double perovskite WCoBa2O6 was studied in DFT (LDA) (remark: other calculations of this phase find no net moment), where its net moment equals 3.0 μB per formula unit.